calcium tin telluride CaSn4Te5 in No. 139 / r²SCAN+rVV10 / distance to the next valence band: 0.19 eV
sodium iron hydride Na4FeH6 in No. 128 / DFT (r2SCAN) / distance to the next valence band: 0.00 eV